Calculated properties

With r2SCAN, we obtain for MnTe2 [P-3m1, No. 164] a self-consistent r2SCAN anisotropy field of 28.2 T, a hardness parameter κ from self-consistent r2SCAN calculations of 5.55, a (BH)max upper limit (r2SCAN, self-consistent) of 42 kJ/m³ and a r²SCAN-calculated μ_0M_s of 0.46 T.
Calculations on AuMg3Pd2Y3 [P-62m, No. 189] with r2SCAN yield an average net Bader charge per Y atom of 1.60 e, an average net Bader charge per Mg atom of 1.36 e, an average net Bader charge per Pd atom of -2.76 e and an average net Bader charge per Au atom of -3.34 e.
Calculations on Y2ZrIr2In3 [Amm2] with r2SCAN yield a ħω_p (intraband, unscreened) of 3.65 eV, a minimum unscreened ħω_p over polarizations of 2.79 eV, a lowest plasmon energy of 14.01 eV, a −ε′/ε″ (633 nm) of 0.09, a solar absorptance at zero transmittance of 38 % and a luminous transmittance of a 10 nm thick film of 24 %.
With r2SCAN, we obtain for Y2Cu3Zn4 [Fmmm] a small-sphere absorption in water over the 400–700 nm range of 16 μm²/μm³ and a small-sphere absorption in water over the 700–1350 nm range of 3.6 μm²/μm³.
With r2SCAN, we obtain for La2O6SnSr [R3, No. 146] an elastic stiffness constant C15 of 11.6 GPa.
With r2SCAN, we obtain for the (210) face of GeNiTi [Pnma, No. 62] (top layer Ge, then Ti) a WF of 4.58 eV.
With LDA, we obtain for NbVW2 [P4/mmm, No. 123] an electronic density of states near the Fermi level (within about 0.2 eV) of 0.652 states/eV per atom and an average v_F of 6.572 10⁵ m/s.
Calculations on NbV3Mo4 [P4/mmm] with r2SCAN yield an elastic stiffness constant C11 of 321 GPa, an elastic stiffness constant C12 of 226 GPa, an elastic stiffness constant C13 of 152 GPa, an elastic stiffness constant C33 of 397 GPa, an elastic stiffness constant C44 of 45.7 GPa and an elastic stiffness constant C66 of 120 GPa.
Calculations on CCdSc3 [Pm-3m, No. 221] with PBEsol yield an average volume per atom of 18.4 Å³/atom.
With HSE06, we obtain for elpasolite Cs2F6LaNa a calculated bandgap of 8.78 eV.
With r²SCAN+rVV10, we obtain for a C2/m Nb6C5(021)/P4mm PbTiO3(100) junction (remark: this method failed a lab check: work of separation) a separation work of 2.11 J/m².
With r2SCAN, we obtain for Ca3Hf4O12Sr [Pm, No. 6] a refractive index for light polarized along the b axis of 2.013, a refractive index n for polarisation along θ = 52° from z, φ = 180° from x of 2.022 and a refractive index n for polarisation along θ = 38° from z, φ = 0° from x of 2.028.